compound, symmetry, theory, remark, result
hexagonal CdS, -, r2SCAN+rVV10, -, unit cell volume 100.6 Å³; number of formula units Z 2
tetragonal NiCuSrAs2, I-4m2, MACE-MPA-0 (machine-learned potential), -, unit cell volume (10 atoms) 185.2 Å³
tetragonal BiMgNa, P4/nmm, DFT-r2SCAN, -, unit cell volume 173.4 Å³; number of atoms in the cell 6
hexagonal WZrN2, P-6, LAK, -, unit cell volume 144.6 Å³; number of formula units Z 3; volume per atom 12.05 Å³
tetragonal Zr2SnBaO6, P4/mmm, DFT-PBEsol, -, unit cell volume (10 atoms) 144.1 Å³
tetragonal Pb2AgLa, P4/nmm, optB88-vdW, -, unit cell volume 232.2 Å³; number of atoms in the cell 8
hexagonal Ta, P6/mmm, DFT-r2SCAN, -, unit cell volume 130.5 Å³; number of atoms in the cell 7
orthorhombic CoGe2, Cmce, DFT-r2SCAN, -, unit cell volume (Z = 8) 338.9 Å³
Ga2NAs, R3m, DFT-PBE, -, unit cell volume (hexagonal axes) 211.2 Å³; number of atoms in the cell 12; volume per atom 17.60 Å³
cubic AgCs2SbBr6, -, DFT-PBEsol, -, unit cell volume (Z = 4) 1363 Å³
rhombohedral Al4B3Sb3As4, R3m, PET-MAD-S 1.6 (machine-learned potential), -, "unit cell volume (hexagonal axes, 42 atoms) 887.9 Å³; volume per atom 21.14 Å³"
rhombohedral Al4Ni2RhRu, R-3m, SevenNet-0 (machine-learned potential), -, "unit cell volume (hexagonal axes, 24 atoms) 308.5 Å³"
cubic Lu2RaO4, Fd-3m, DFT-HSE06, -, unit cell volume (Z = 8) 968.8 Å³
tetragonal Au2ZrAsP, P4/nmm, r2SCAN+rVV10, -, unit cell volume 185.6 Å³; number of atoms in the cell 10
tetragonal BP, P42/mnm, DFT-PBEsol, -, unit cell volume 97.63 Å³; number of atoms in the cell 8; volume per atom 12.20 Å³
CaZn, Pnma, DFT-PBEsol, -, unit cell volume 202.7 Å³; number of formula units Z 4
tetragonal ZnCdTe2, P-4m2, PET-OMat-S+D3(BJ) (machine-learned potential), -, unit cell volume 125.3 Å³; number of formula units Z 1
orthorhombic Zn3Te2Se, Imm2, r2SCAN+rVV10, -, unit cell volume (12 atoms) 313.4 Å³; volume per atom 26.12 Å³
monoclinic SCl3, C2/m, r2SCAN+D4, -, unit cell volume 427.8 Å³; number of atoms in the cell 16
orthorhombic SnPtS, Pca21, r2SCAN+rVV10, -, unit cell volume 231.1 Å³; number of formula units Z 4
tetragonal V2CO, P4/mmm, DFT-PBE, not the ground state, unit cell volume (Z = 1) 36.67 Å³
tetragonal V5S4, I4/m, MACE-MPA-0 (machine-learned potential), -, unit cell volume 253.1 Å³; number of formula units Z 2
hexagonal InCu3O3, P63/mmc, DFT-r2SCAN, -, unit cell volume 210.1 Å³; number of formula units Z 2
rhombohedral AlLiS2, R-3m, DFT-r2SCAN, -, unit cell volume (hexagonal axes) 190.7 Å³; number of formula units Z 3